Task: estimate the r²SCAN+rVV10 result for AgBSe2 in C2/c.
Answer: bulk modulus (K) 11.7 GPa

Q: What does r²SCAN give for β-Rb2CO3 in Pnma?
A: The Fröhlich coupling constant α for electrons is 4.78, the electron polaron binding energy Ep is 160 meV, the effective mass of the electron polaron is 2.1 m0 and the mean LO phonon frequency ωLO is 31 meV.

Task: estimate the r²SCAN result for Ni3ZnSi5 in C2/c.
Answer: L* (CIELAB colour) 69, a* coordinate in CIELAB color space -3, CIE b* -12 and CIELAB chroma 12

Q: What does HSE give for C12H10Co2O11S2 in C2/c?
A: The calculated VBM–CBM gap is 3.4 eV.

Task: estimate the PBEsol+D3(BJ) result for ordered Al0.5In0.5OCl in Pmm2 (remark: doubtful: the cell and its end members may not have kept one structure).
Answer: formation energy referenced to the Pmmn phases of InOCl and AlOCl 79.52 meV per atom

Q: What does HSE06 with spin–orbit coupling give for mobile electrons in Ba2OI2 in Ibam?
A: The Seebeck coefficient S at T = 300 K and doping concentration 1e+18 cm⁻³ is -413 μV/K, the Seebeck coefficient S at T = 300 K and doping concentration 1e+19 cm⁻³ is -221 μV/K and the Seebeck coefficient S at T = 300 K and doping concentration 1e+20 cm⁻³ is -72 μV/K.

Q: What does r²SCAN give for BaNiCuSi in P-3m1?
A: The imaginary part of the interband dielectric function at 3 eV is 7.1 and the imaginary part of the interband dielectric function at 5 eV is 5.2.

Q: What does r²SCAN give for SmCoGa5 (001) in P4/mmm (terminated by SmGa over 2 Ga)?
A: The work function Φ is 3.3 eV.